Calculated properties

At the DFT-LDA level, fluorite-type strontium fluoride shows a unit cell volume (Z = 4) of 181.3 Å³.
At the MACE-MPA-0 (machine-learned potential) level, RbKI2O6 in #6 shows a unit cell volume of 194.8 Å³ and a number of formula units Z of 1.
According to r2SCAN meta-GGA, ScB3N4 in #6 has a unit cell volume (Z = 1) of 65.24 Å³.
According to r2SCAN meta-GGA, Au2S in Pn-3m has a unit cell volume (Z = 2) of 147.1 Å³.
According to PW91, cubic perovskite cesium cadmium fluoride has a unit cell volume of 93.27 Å³ and a number of atoms in the cell of 5.
At the DFT (PBEsol) level, MoW3 intermetallic in #10 shows a unit cell volume of 62.42 Å³ and a number of formula units Z of 1.
At the Buckingham (force field) level, rutile titania in #136 shows a unit cell volume of 60.73 Å³, a number of atoms in the cell of 6 and a volume per atom of 10.12 Å³.
According to BLYP, ZnIn intermetallic in #51 (remark: doubtful: it relaxed to a cell whose proportions differ from the given one's by over 8%) has a unit cell volume (Z = 2) of 100.6 Å³ and a volume per atom of 25.16 Å³.